First-principles data

Calculations on cubic Ca<sub>4</sub>MgPt (No. 216) with r2SCAN meta-GGA yield a formation energy relative to the convex hull of 9 meV per atom, a cohesive energy of 3.08 eV per atom, a density of states at the Fermi level of 0.70 per eV per atom, a Sommerfeld constant without mass enhancement of 9.84 mJ/(mol K²), a ρ of 3.38 g cm⁻³ and a formation energy per atom including spin-orbit coupling of -0.438 eV per atom.